Computed values

## RbTaMoSe2S2 [Pmm2]
r2SCAN+rVV10 results
unit-cell volume: 334.9 Å³
number of atoms in the cell: 14

## PtCd2Zn [P4/mmm]
PBEsol results
unit-cell volume: 68.99 Å³
number of atoms in the cell: 4
volume per atom: 17.25 Å³

## ThCuPO [P4/nmm]
r²SCAN results
unit cell volume (8 atoms): 125.8 Å³

## Sc3AlO [Pm-3m]
AM05 results
cell volume (Z = 1): 81.91 Å³

## TiNi8Ga3 [Pm]
r²SCAN results
volume of the conventional unit cell (Z = 1): 138.0 Å³

## Cr3TeSe3 [P63/m]
r²SCAN results
unit cell volume (14 atoms): 340.9 Å³

## ZrPbS [P4/nmm]
PBEsol results
unit cell volume: 128.2 Å³
number of atoms in the cell: 6

## Mn2RuSi [F-43m]
HISS results
unit cell volume (Z = 4): 218.1 Å³

## RbTaTeO6 [P2/c]
HSE06 results
unit cell volume (36 atoms): 541.8 Å³

## Ga2PN [P-4m2]
PBEsol results
unit cell volume: 61.44 Å³
number of formula units Z: 1

## In3Ga2Sb5 [C2]
r2SCAN+rVV10 results
volume of the unit cell: 1280 Å³
number of formula units Z: 4
volume per atom: 32.01 Å³

## SrCuF4 [Cmc21]
r²SCAN results
conventional cell volume: 327.1 Å³
number of atoms in the cell: 24

## PbInAlF6 [P312]
PBEsol results
unit cell volume (Z = 1): 159.4 Å³

## Th2Se5 [Pbcn]
PBE0 results
cell volume: 683.8 Å³
number of formula units Z: 4
volume per atom: 24.42 Å³

## Y3Sc2GaSe6 [Cm]
MS0 results
unit cell volume (Z = 2): 557.8 Å³

## Pd9NiCu2 [P4/mmm]
PBEsol results
volume of the unit cell: 164.9 Å³
number of formula units Z: 1

## Fe2Co3NiSi2 [P-4m2]
r²SCAN results
cell volume: 88.08 Å³
number of atoms in the cell: 8

## argutite (germanium(IV) oxide)
HSE06 results
cell volume (6 atoms): 55.63 Å³

## cadmium(II) telluride [P42/mnm]
Stillinger-Weber (force field) results
cell volume: 294.6 Å³
number of atoms in the cell: 8

## trinickel carbide [P6322]
PBEsol results
unit-cell volume (Z = 2): 75.61 Å³

## PtVSbS6 [C2/m]
r2SCAN+rVV10 results
cell volume (Z = 4): 749.2 Å³

## pyrochlore lutetium dititanate
PET-MAD-S 1.6 (machine-learned potential) results
cell volume V: 998.1 Å³
number of atoms in the cell: 88

## Mo3N2 [R-3c]
PBEsol results
volume of the unit cell (hexagonal axes): 333.8 Å³
number of formula units Z: 6
volume per atom: 11.13 Å³

## Ag2CuVO4 [Cc]
r²SCAN results
cell volume V (Z = 4): 425.6 Å³